## BaPdAs (P-6m2)
r²SCAN results
phonon energy below which half of the resistivity at 77 K lies: 9.2 meV

## orthorhombic CaMg2Au (Cmcm, No. 63)
PBEsol + spin-orbit coupling results
phonon energy below which half of the resistivity at 77 K lies: 8.5 meV